DFT results

Os2TaTi (Fm-3m, cubic) | r²SCAN+rVV10 | cell volume (16 atoms): 242.7 Å³ | volume per atom: 15.17 Å³